formula & space group & case & functional & remark & result \\
\hline
Y$_2$ZnGa$_3$ & Imm2, No. 44 & - & r²SCAN & - & PDOS(E$_F$) of yttrium 4d orbitals per eV per atom of Y 0.93; PDOS(E$_F$) of zinc 3d orbitals per eV per atom of Zn 0.017; PDOS(E$_F$) of gallium 4s orbitals per eV per atom of Ga 0.014; PDOS(E$_F$) of gallium 4p orbitals per eV per atom of Ga 0.26 \\
C$_{14}$H$_{12}$Cl$_2$N$_2$O & P$\bar{1}$, No. 2 & - & HSE06 & - & computed E$_{gap}$ 3.1 eV \\
Rb$_2$GeB$_4$O$_9$ & P2$_1$, No. 4 & - & r²SCAN & - & energy above hull (E$_{hull}$) 0.0 meV atom⁻¹; cohesive energy of the solid 5.91 eV per atom; D$_{calc}$ 3.28 g/cm3 \\
HgZn3Se4 & Pmn21 & Se on Zn's site, site 2a at 0 0.83 0.49 & r²SCAN+rVV10 with HSE06 band edges & - & zero-phonon line for hole capture in charge state -2 1.23 eV; reorganization energy for hole capture by the q = -2 defect 0.36 eV; mean energy of the phonons coupled to hole capture by a centre of charge -2 14 meV; lower bound to the Huang-Rhys S factor for hole capture at a centre in charge state -2 25.3; classical hole capture barrier (q = -2) 0.53 eV; vertical emission energy for radiative hole capture by the -2 state 0.87 eV \\
KBaB$_5$O$_9$ & P2$_1$/c, No. 14 & - & r²SCAN0 & - & E$_f$ -2.8 eV per atom \\
Zn3Mn on amorphous ZrO2 & - & - & r²SCAN & a learned potential made the glass; this method failed a lab check: effective work function on HfO₂ & gate electrode EWF 3.813 eV \\
La10CuAu & I4/mmm & - & rVV10 & - & D(E) averaged from about 0.4 eV below to about 0.4 eV above E$_F$ 1.472 states/eV per atom \\
LiGaW2O8 & P2/c & - & r²SCAN & - & elastic constant C$_{44}$ 82.2 GPa; elastic constant C$_{55}$ 56.5 GPa; elastic constant C$_{66}$ 31.1 GPa; elastic constant C$_{15}$ 9.9 GPa; elastic constant C$_{25}$ 10.3 GPa; elastic constant C$_{35}$ 12.1 GPa \\
CuAl(SO4)2 & C2/m & holes & r²SCAN + spin-orbit coupling & The holes are so heavy that they may hop rather than move in bands, which the calculation assumes & Seebeck coefficient S at T = 600 K and doping concentration 1e+18 cm⁻³ 818 μV/K; Seebeck coefficient S at T = 600 K and doping concentration 1e+19 cm⁻³ 620 μV/K; Seebeck coefficient S at T = 600 K and doping concentration 1e+20 cm⁻³ 421 μV/K; Seebeck coefficient S at T = 600 K and doping concentration 1e+21 cm⁻³ 217 μV/K \\
Y$_2$CoGe & Amm2, No. 38 & - & r²SCAN & - & magnitude of C$_Q$(Ge) 4.24 MHz; max. NQR freq. (Ge) 0.705 MHz \\
Gd$_4$CoAt$_5$ & P$\bar{1}$, No. 2 & - & r²SCAN+rVV10 & - & density of states at the Fermi level with spin-orbit coupling 0.14 per eV per atom \\
BaMnO2Cl & Cmcm & - & r²SCAN + spin-orbit coupling & - & magnetocrystalline anisotropy K 0.88 MJ/m³; magnetocrystalline anisotropy (MCA) 0.57 meV per magnetic atom \\
Ba2SeF2 & I4/mmm & at 600 K & r²SCAN+rVV10 & - & a-axis lattice thermal conductivity 2.3 W/(m·K); b-axis lattice thermal conductivity 2.3 W/(m·K); lattice thermal conductivity along the c axis 1.3 W/(m·K) \\
TlVCl$_3$ & P6$_3$/mmc, No. 194 & - & r²SCAN+U+rVV10 & - & average atomic basin volume of thallium from Bader analysis 30.7 Å^3; average atomic basin volume of vanadium from Bader analysis 10.7 Å^3; average atomic basin volume of chlorine from Bader analysis 26.8 Å^3 \\
Mg$_3$RhGa$_3$ & C2/m, No. 12 & - & r²SCAN & - & distance between the nearest rhodium and gallium atoms 2.43 angstrom; minimum Ga–Ga interatomic distance 2.55 angstrom; distance between the nearest magnesium and gallium atoms 2.73 angstrom; distance between the nearest magnesium and rhodium atoms 2.76 angstrom \\
Cr4AuGaC2 & P-6m2 & neutral Cr vacancy (site 2 of 2), 32-atom cell & PBEsol+DMFT & - & max. long-lived d moment (PM state) 0.658 μ_B; largest instantaneous d-electron local moment 2.089 μ_B \\